Simulation summary

Q: What does r²SCAN, harmonic give for Cs4ZnSnBi2Te2 (Pccm)?
A: The edge wavenumber ratio ν_high/ν_low for the first gap in the r2SCAN lattice vibration spectrum (1 in the absence of a gap) is 1.12, the ZPVE (r²SCAN) is 13.3 meV per atom and the entropy of lattice vibrations at 298 K at the r2SCAN level is 560 J/(mol K).